Simulation summary

crystal, space group, case, functional, moment within spheres of topmost atoms (Cu) [μB]
K2SrCu(NO2)6, Fmmm, "(100) slab, a half-occupied layer of K2O4 termination above N", r2SCAN, 0.53
CuCd2(PO4)2, P-1, "(011) slab, Cd termination above O", r2SCAN, 0.70